First-principles data

ZrZnIn2 (P4/mmm)
functional: DFT-PBEsol
total spin moment: 0.00 μB per formula unit

ZrBeSi (P63/mmc)
functional: DFT (r2SCAN)
total spin moment: 0.00 μB per formula unit

Ag$_{6}$TeF$_{12}$ (R-3)
functional: DFT (r2SCAN)
total spin moment: 2.00 μB per formula unit

Mg$_{9}$CuO$_{10}$ (C2/m)
functional: r²SCAN+U
total spin moment: 0.00 μB per formula unit